First-principles data

According to rev-vdW-DF2, spinel tin(IV) nitride (Fd-3m) has a conventional cell volume (Z = 8) of 753.2 Å³ and a volume per atom of 13.45 Å³.
According to HSE, orthorhombic zinc selenite (Pnma) has a unit cell volume (Z = 4) of 231.6 Å³ and a volume per atom of 11.58 Å³.
According to r2SCAN+U, CeMoO4 (C2/c) has a unit cell volume of 302.4 Å³ and a number of formula units Z of 4.
At the PET-MAD-S 1.6 (machine-learned potential) level, hexagonal InAlO3 (P63/mmc) shows a unit cell volume of 108.7 Å³, a number of atoms in the cell of 10 and a volume per atom of 10.87 Å³.